Calculated properties

Within mBEEF, Ta3Ga [Pm-3n] is found to have a cell volume (Z = 2) of 133.6 Å³.

Pd13S2 (palladium sulfide) [P-1, triclinic] was studied in r²SCAN, where its unit-cell volume (Z = 1) equals 230.7 Å³.

Ti2Nb4Ge5 (titanium niobium germanide) [Ibam, orthorhombic] was studied in r²SCAN, where its volume of the unit cell (Z = 4) equals 711.5 Å³.

K5AuSb2 [R-3m] was studied in r²SCAN, where its cell volume (hexagonal axes) equals 881.0 Å³ and its number of formula units Z equals 3.